Calculated properties

With r²SCAN with spin–orbit coupling, we obtain for AlGaNi$_{4}$Mn$_{2}$ (space group P4/mmm) a Ni orbital magnetic moment (spin quantization axis along c) of 0.036 μB and a m$_{orb}$(Ni) for M ∥ a of 0.026 μB.
Calculations on SrPd3Ge (space group Imma) with r2SCAN yield a nearest-neighbour Pd–Ge distance of 2.48 Å and a nearest-neighbour Sr–Pd distance of 3.12 Å.